DFT results

Task: estimate the PBEsol result for SnIn2 (Fm-3m).
Answer: D_calc 6.431 g/cm3, mean distance to the closest neighbouring atom 3.080 angstrom, unit-cell parameter a 7.112 angstrom and mean distance d_avg of the 8 nearest atoms from the Sn site 3.080 angstrom

Task: estimate the PBE result for the lithium boride LiB (#194).
Answer: D_calc 1.36 g/cm3, energy above the lowest-energy combination of other phases -11 meV atom⁻¹, energy of cohesion 4.10 eV/atom and density of states at the Fermi energy 0.18 per eV per atom

Q: What does r2SCAN+rVV10 give for AcLiSb2Te (#129)?
A: The D_calc is 6.96 g/cm3, the energy above the lowest-energy combination of other phases is 50 meV atom⁻¹, the energy of cohesion is 3.78 eV/atom and the density of states at the Fermi energy is 0.34 per eV per atom.

Task: estimate the r2SCAN+rVV10 result for HgBiSe2Br (#12).
Answer: D_calc 7.83 g/cm3, energy above the lowest-energy combination of other phases 37 meV atom⁻¹ and energy of cohesion 2.48 eV/atom